Computed values

| Compound | Space group | Theory | Energy above hull [meV/atom] | Cohesive energy [eV/atom] | States at Fermi level [per eV per atom] | Unenhanced Sommerfeld coefficient [mJ/(mol K²)] | Density [g/cm³] |
|---|---|---|---|---|---|---|---|
| SrPd2GeP | I4mm | r²SCAN | 15 | 4.28 | 0.40 | 4.75 | 7.17 |